Computed values

When Rh2Ni2Mg3In intermetallic (No. 69) is calculated with HSE03, the volume of the unit cell is 468.1 Å³ and the number of atoms in the cell is 32.